{"formula": "tetragonal ZnHg4Se2Te3", "sg": "I-4m2", "xc": "HISS", "unit cell volume [Å³]": 619.7, "number of formula units Z": 2}
{"formula": "LiPbBr3", "sg": "Cmcm", "xc": "r2SCAN", "unit cell volume (20 atoms) [Å³]": 533.8}
{"formula": "cubic Mn2FeSi", "sg": "F-43m", "xc": "HSE06", "remark": "not the ground state; doubtful", "unit cell volume (Z = 4) [Å³]": 225.8, "volume per atom [Å³]": 14.11}
{"formula": "ZrFe3CoP2", "sg": "R3m", "xc": "r2SCAN", "unit cell volume (hexagonal axes, Z = 3) [Å³]": 273.0}
{"formula": "chalcopyrite ZnGeSb2", "xc": "r2SCAN", "unit cell volume (Z = 4) [Å³]": 455.4}
{"formula": "rhombohedral Sc2CO", "sg": "R-3m", "xc": "r2SCAN", "unit cell volume (hexagonal axes, Z = 3) [Å³]": 144.7}
{"formula": "beta-mercuric sulfide", "sg": "F-43m", "xc": "TPSS", "unit cell volume (Z = 4) [Å³]": 217.2}
{"formula": "HgBi2", "sg": "P-3m1", "xc": "PBEsol", "remark": "doubtful: it relaxed to a cell whose proportions differ from the given one's by over 8%", "unit cell volume (3 atoms) [Å³]": 92.58}
{"formula": "elpasolite Rb2KVF6", "xc": "PET-OMat-S (machine-learned potential)", "unit cell volume [Å³]": 743.3, "number of atoms in the cell": 40, "volume per atom [Å³]": 18.58}
{"formula": "monoclinic Au2Hf2O5", "sg": "C2/m", "xc": "r2SCAN", "unit cell volume (Z = 2) [Å³]": 268.4}
{"formula": "tetragonal CuRhAl2", "sg": "P4/mmm", "xc": "r²SCAN-L", "unit cell volume (Z = 1) [Å³]": 52.91, "volume per atom [Å³]": 13.23}
{"formula": "tetragonal CaMnSi", "sg": "P4/nmm", "xc": "r²SCAN+rVV10", "unit cell volume [Å³]": 123.0, "number of formula units Z": 2, "volume per atom [Å³]": 20.50}